Crystal & Space group & Theory & Result \\
\hline
rhombohedral GeSbTe3 & No. 160 & r2SCAN & root mean square Fermi speed 0.57 ×10⁶ m/s; coupling weighted logarithmic mean phonon energy 6.9 meV; coupling weighted root mean square phonon energy 9.4 meV; lambda times mean square phonon energy 48 meV²; phonon energy below which half of lambda lies 7.3 meV; highest phonon energy 24 meV \\
tetragonal Co2InSc3 & No. 123 & r2SCAN & mean Bader charge (Sc) 1.41 e; mean Bader charge (Co) -1.57 e; mean Bader charge (In) -1.11 e \\
orthorhombic AuGa & No. 63 & r2SCAN & plasma frequency 6.77 eV; rms Fermi velocity 10.5 ×10⁵ m/s; resistivity times mean free path 11.8 ×10⁻¹⁶ Ω m²; lowest plasma frequency 6.06 eV; highest plasma frequency 7.84 eV; resistivity times mean free path along best axis 9.14 ×10⁻¹⁶ Ω m² \\
Mg3ZrCo8 & P3m1 & r2SCAN & states at the Fermi level per eV per atom of its element (Zr 4d) 0.69; states at the Fermi level per eV per atom of its element (Co 3d) 0.90 \\
orthorhombic CoSn4 & No. 68 & HSE06 & formation energy 0.10 eV per atom \\
hexagonal Cu3Ga2Sr & No. 191 & r2SCAN & interband ε2 (0.5 eV) 122; interband ε2 (0.75 eV) 39; interband ε2 (1 eV) 16; interband ε2 (1.25 eV) 14; interband ε2 (1.5 eV) 12; interband ε2 (2 eV) 14 \\
Cs4AuCl3 & Cmmm & r2SCAN + spin-orbit coupling & valence spin splitting 0.00 meV; valence spin splitting coefficient α 0.00 eV Å; conduction spin splitting 0.00 meV; conduction spin splitting coefficient α 0.00 eV Å \\
rhombohedral La2MgNiO6 & No. 148 & r2SCAN+U & hole mass (in the ab plane) 3.8 m_e; hole mass (along c) 1.8 m_e \\